Zr$_{8}$Zn$_{4}$InGa$_{3}$ in Immm by PBEsol → average nearest-neighbor distance around Ga (CN = 12) 2.955 Å